crystal  space group  theory  result
C1 Mo1 Nb1 Ru1  P-6m2  SCAN+rVV10  cell volume V (8 atoms) 105.3 Å³
ordered As2S1.5Se1.5  Cm  PET-OMat-S+D3(BJ) (machine-learned potential)  cell volume V (20 atoms) 440.4 Å³
Na2 S4 Sn1 Zn1  I-42m  r2SCAN  cell volume V 396.5 Å³; number of atoms in the cell 16
La3 O6 V1  Cmc21  r2SCAN+U  cell volume V (40 atoms) 640.4 Å³
Ge1 Li9 Mg2 O3  P-3m1  PBEsol  cell volume V 204.2 Å³; number of atoms in the cell 15
Ag1 Cu1 Sb1  F-43m  PBEsol  cell volume V 227.3 Å³; number of formula units Z 4
AgBiI4 (silver tetraiodobismuthate)  Imma  r2SCAN  cell volume V 967.9 Å³; number of atoms in the cell 24
Cd2 Lu15 Na15 O32  C2  HSE06  cell volume V (Z = 2) 1651 Å³
Bi1 Cs1 F6 K1 Rb1  R3  PBEsol+D3(BJ)  cell volume V (hexagonal axes, 30 atoms) 614.8 Å³
Cl3 Cs1 Nb1  P63/mmc  PET-OMat-S (machine-learned potential)  cell volume V 295.1 Å³; number of formula units Z 2
Al2 La1 Sn2  Fmmm  HSE12s+SOC  cell volume V (Z = 4) 503.2 Å³
B4 U1 W1  Cmmm  r2SCAN  cell volume V (24 atoms) 253.9 Å³; volume per atom 10.58 Å³
In3GaTeSe3  P3m1  optB88-vdW  cell volume V (8 atoms) 247.9 Å³
Al3 Pt1 Ta2  P63/mmc  revTPSS  cell volume V 183.2 Å³; number of formula units Z 2; volume per atom 15.26 Å³
As2 Pt1 Sr2  Immm  r2SCAN  cell volume V 249.3 Å³; number of formula units Z 2
Mn3 O16 P4 Sn1  Pm  r2SCAN+U  cell volume V (Z = 1) 287.3 Å³
CsHf3ZrN5  R3m  r2SCAN+rVV10  cell volume V (hexagonal axes) 411.9 Å³; number of atoms in the cell 30
Be2(BO3)(OH)  Pbca  r2SCAN  cell volume V (Z = 8) 524.2 Å³
Hf1 K1 La1 O6 Zr1  F-43m  PBEsol  cell volume V (Z = 4) 552.8 Å³
Ni3 Sc3 Zn8  Immm  r2SCAN  cell volume V 422.8 Å³; number of formula units Z 2
Ga4 Si1 Sr2 Zn3  P-4m2  r2SCAN  cell volume V (10 atoms) 200.7 Å³
ordered RbMg0.5Zn0.5F3  Fm-3m  r2SCAN  cell volume V (40 atoms) 544.4 Å³; volume per atom 13.61 Å³
Mn1 Ti2 V1  Fm-3m  revTPSS  cell volume V (Z = 4) 224.2 Å³
Sb2 Se2 Te1  C2/m  r2SCAN+D3(BJ)  cell volume V (Z = 2) 288.5 Å³; volume per atom 28.85 Å³